{"compound": "Al5PtRu4", "space_group": "#123", "method": "optB88-vdW", "volume of the unit cell (Z = 1) [Å³]": 137.1}
{"compound": "Zn3Cs2Te4", "space_group": "#72", "method": "GGA-PBE", "volume of the unit cell (36 atoms) [Å³]": 1307}
{"compound": "SnSi3CGe3", "space_group": "#6", "method": "GGA-PBEsol", "volume of the unit cell (Z = 1) [Å³]": 159.7, "volume per atom [Å³]": 19.96}
{"compound": "CdPt6Li", "space_group": "#123", "method": "r²SCAN", "volume of the unit cell [Å³]": 121.4, "number of atoms in the cell": 8}
{"compound": "diamond cubic Si", "space_group": "#227", "method": "GGA-PBEsol", "volume of the unit cell (8 atoms) [Å³]": 160.4}
{"compound": "W3Ti3Ge2Si", "space_group": "#189", "method": "DFT-LDA", "volume of the unit cell (9 atoms) [Å³]": 133.9}
{"compound": "CoNiAg", "space_group": "P3m1", "method": "EAM (force field)", "volume of the unit cell (3 atoms) [Å³]": 40.22}
{"compound": "MnHfSc2", "space_group": "#123", "method": "GGA-PBEsol", "volume of the unit cell (Z = 1) [Å³]": 75.75}
{"compound": "AlGa2InAs4", "space_group": "#156", "method": "r²SCAN", "volume of the unit cell [Å³]": 193.3, "number of formula units Z": 1, "volume per atom [Å³]": 24.16}
{"compound": "AlInZnS4", "space_group": "#82", "method": "r²SCAN", "volume of the unit cell (Z = 2) [Å³]": 314.2, "volume per atom [Å³]": 22.44}
{"compound": "Ta2Nb4As3P3", "space_group": "Cm", "method": "GGA-PBEsol", "volume of the unit cell (Z = 2) [Å³]": 391.6}
{"compound": "Al2Ni5CoNb4", "space_group": "#38", "method": "MACE-MPA-0 (machine-learned potential)", "volume of the unit cell [Å³]": 324.4, "number of atoms in the cell": 24}